Compound; Symmetry; Case; Theory; Calculated energy band gap [eV]
Sb₂S₂Te; -; isolated sheet, 180°-twisted bilayer, S-on-S stacking; DFT (PBEsol); 0.91
BaLaAgS3; Pnma; -; HSE06 hybrid DFT; 2.67